Computed values

CeMgHg2 (Fm-3m); PET-OMat, quasi-harmonic to first order, at constant pressure (on a structure that the potential relaxed and DFT didn't); heat capacity at constant pressure at 300 K by a learned potential: 101.2 J/(mol K)